DFT results

Within PBE, Mo6Ni11C5 (C2/m) is found to have a total spin moment per formula unit of 0.00 μB.